Simulation summary

optB88-vdW run on Ba2Zn4Bi3P in #21, -1.5% biaxial strain in the (001) plane (remark: doubtful) finished: average DOS within approximately ±0.2 eV of the Fermi level = 0.255 states/eV per atom
PBEsol run on Ti4FeRh in #123 finished: average DOS within approximately ±0.2 eV of the Fermi level = 0.812 states/eV per atom
PBEsol+SOC run on CoNi7 in #225, on the lattice of CoIr7 finished: average DOS within approximately ±0.2 eV of the Fermi level = 2.097 states/eV per atom, max. atomic spin moment ms = 1.985 μ_B, maximum absolute local orbital moment = 0.150 μ_B
PBEsol run on CuAl4Sb4Te in #8 finished: average DOS within approximately ±0.2 eV of the Fermi level = 0.312 states/eV per atom